Task: estimate the G0W0@r2SCAN result for Os<sub>2</sub>MgO<sub>6</sub> in No. 136 (start: r²SCAN).
Answer: CBM spin splitting (G0W0, r²SCAN starting point) 0.00 eV and valence band edge spin splitting (G0W0 on r2SCAN) 0.00 eV